First-principles data

At the r²SCAN level, SnGeC (Cmmm, no. 65) shows a crystal density of 4.92 g/cm^3, a cohesive energy of the solid of 4.82 eV/atom and a total DOS at the Fermi energy of 0.014 per eV per atom.
According to a learned potential, amorphous Si70Mg30 oxynitride with 24% N has a density (d) of 2.641 g/cm^3, an atom density of 79.283 atoms/nm³ and a mean cation coordination number of 4.210.
According to r2SCAN with HSE06 band edges, substitutional magnesium on the copper site in GaZnCuSe3 (Cm, no. 8) has a transition level ε(+/0) measured from the VBM of 1.18 eV and a transition level ε(+/0) measured down from the CBM of 0.01 eV.
According to r²SCAN, Cs2P2SO5 (Imm2, no. 44) (+2% (001) biaxial strain) has an out-of-plane strain normal to (001) of -1.212 %.
According to r²SCAN, PbHoCuSe3 (Pnma) has a hole eff. mass (b direction) of 0.48 mₑ, an a-axis hole effective mass of 1.6 mₑ and a hole mass parallel to the c-axis of 2.2 mₑ.
According to r²SCAN, Ga5IrLa (P4/mmm, no. 123) has a mean atoms-in-molecules (AIM) basin volume for La of 20.7 Å3, a mean atoms-in-molecules (AIM) basin volume for Ir of 23.2 Å3 and a mean atoms-in-molecules (AIM) basin volume for Ga of 18.5 Å3.
According to DFT-LDA, Cu2Mg2Ba (I4/mmm, no. 139) (remark: doubtful: it includes the strain energy of another functional's geometry) has a formation enthalpy of 0.00 eV/atom.
At the r2SCAN+rVV10 level, ordered Cs0.5Rb0.5TlI4 (I-4, no. 82) shows a hull distance of 57 meV/atom, a cohesive energy of the solid of 2.30 eV/atom, a crystal density of 4.74 g/cm^3 and a spin-orbit-corrected formation energy per atom of -0.796 eV/atom.